Computed values

crystal	functional	cell volume [Å³]	number of atoms in the cell
rock-salt ScP	PET-OMAD-S (machine-learned potential)	144.4	8